According to PBEsol+DMFT at 600 K with a fixed double counting, Ti3Al (trititanium aluminide) in P63/mmc has a magnetic-ion contribution to the states at the poorer edge of the DMFT gap (0 if there is no gap or a wide band sets it) of 0.00 % and an electronic heat capacity coefficient by DMFT of 7.6 mJ/(mol K²).